Computed values

r2SCAN predicts that ZnBe₄S₅ in No. 82 has a conventional cell volume of 307.0 Å³ and a number of atoms in the cell of 20. PBEsol predicts that PdAuCuSn in No. 2 has a conventional cell volume (4 atoms) of 63.80 Å³. rev-vdW-DF2 predicts that SnCdSe2 in R3m (remark: doubtful: two programs disagree under rev-vdW-DF2) has a conventional cell volume (hexagonal axes, Z = 3) of 366.3 Å³. r2SCAN gives calcite calcium carbonate in No. 167 a conventional cell volume (hexagonal axes, Z = 6) of 366.9 Å³. PBEsol predicts that Ag₅Cu₃ in No. 160 has a conventional cell volume (hexagonal axes) of 355.7 Å³, a number of formula units Z of 3 and a volume per atom of 14.82 Å³. r2SCAN gives calcium thiosilicate in No. 70 a conventional cell volume (56 atoms) of 1356 Å³. PBE gives BaSrHf₂O₆ in No. 225 a conventional cell volume of 582.6 Å³, a number of atoms in the cell of 40 and a volume per atom of 14.57 Å³. PET-OMat-S (machine-learned potential) gives Y₃RuSn₃Ge₂ in No. 189 a conventional cell volume (9 atoms) of 204.1 Å³. r2SCAN predicts that AsNbO₄ in No. 2 has a conventional cell volume (Z = 4) of 331.1 Å³. SCAN+rVV10 gives MgLaAg₂ in No. 166 a conventional cell volume (hexagonal axes) of 281.6 Å³, a number of atoms in the cell of 12 and a volume per atom of 23.47 Å³. PBEsol gives VRuSi in F-43m a conventional cell volume (Z = 4) of 182.0 Å³ and a volume per atom of 15.17 Å³. PBEsol gives NiAlCu₂ in No. 119 a conventional cell volume (8 atoms) of 92.49 Å³. r2SCAN predicts that LaRhGe in No. 14 has a conventional cell volume (Z = 4) of 264.2 Å³. r2SCAN gives ScCrO3 in R3c a conventional cell volume (hexagonal axes) of 315.3 Å³ and a number of atoms in the cell of 30. vdW-DF2 predicts that Rb₂AgInCl₆ double perovskite has a conventional cell volume (Z = 4) of 1215 Å³. PET-OMat-S (machine-learned potential) gives In₃BPSb₃ in No. 160 a conventional cell volume (hexagonal axes) of 700.4 Å³ and a number of atoms in the cell of 24. LDA gives Li₂MgSn in No. 225 a conventional cell volume (16 atoms) of 276.4 Å³ and a volume per atom of 17.28 Å³. HSE06 gives C15 LaRh₂ a conventional cell volume of 442.3 Å³ and a number of formula units Z of 8. PBEsol gives Mg₄Se₃Te in No. 8 a conventional cell volume of 445.1 Å³ and a number of formula units Z of 2. r²SCAN+D3(BJ) gives strontium subnitride in No. 166 a conventional cell volume (hexagonal axes) of 263.1 Å³ and a number of atoms in the cell of 9. PBE predicts that ZnTe in F-43m has a conventional cell volume (8 atoms) of 236.1 Å³. PET-OMat-S (machine-learned potential) predicts that LiAgTa2Te6 in C2/m has a conventional cell volume (20 atoms) of 523.0 Å³. LDA gives CdTlCl in No. 129 a conventional cell volume of 159.5 Å³ and a number of atoms in the cell of 6. PBEsol predicts that ScCo₂Be₃ in No. 191 has a conventional cell volume (Z = 1) of 64.86 Å³ and a volume per atom of 10.81 Å³. r2SCAN predicts that Rb₂TeCl₄I₂ in No. 87 has a conventional cell volume (Z = 2) of 657.3 Å³. MACE-MPA-0 (machine-learned potential) predicts that BaSrHfTaO₆ in No. 216 has a conventional cell volume (Z = 4) of 566.2 Å³ and a volume per atom of 14.15 Å³. r2SCAN predicts that Np₂Ti in No. 191 has a conventional cell volume (Z = 1) of 56.85 Å³. r2SCAN predicts that Sc4NiAs in P21/m has a conventional cell volume (12 atoms) of 234.2 Å³. r²SCAN+U gives RbCrF₆ in No. 148 a conventional cell volume (hexagonal axes) of 358.6 Å³ and a number of atoms in the cell of 24. GFN1-xTB (tight binding) gives PtPd7 in Cmmm a conventional cell volume (Z = 2) of 256.0 Å³ and a volume per atom of 16.00 Å³. HSE06 gives LaYO2Te in I4mm a conventional cell volume (Z = 2) of 206.6 Å³ and a volume per atom of 20.66 Å³. PET-MAD-S 1.6+D3(BJ) (machine-learned potential) predicts that Sr₂InTaN₄ in No. 12 has a conventional cell volume (Z = 2) of 221.9 Å³ and a volume per atom of 13.87 Å³.